Calculated properties

Q: What does r²SCAN give for Mg4Ag3Sn in R-3m?
A: The energy above the convex hull is 45 meV per atom, the cohesion energy is 2.50 eV atom⁻¹, the total DOS at the Fermi energy is 0.29 per eV per atom, the bare Sommerfeld coefficient is 5.44 mJ/(mol K²), the density is 5.79 g/cm³ and the E_form (SOC) is -0.165 eV atom⁻¹.

Q: What does r²SCAN give for MgAu3In in Cm?
A: The energy above the convex hull is 54 meV per atom, the cohesion energy is 3.22 eV atom⁻¹, the total DOS at the Fermi energy is 0.23 per eV per atom, the bare Sommerfeld coefficient is 2.70 mJ/(mol K²), the density is 13.21 g/cm³ and the E_form (SOC) is -0.352 eV atom⁻¹.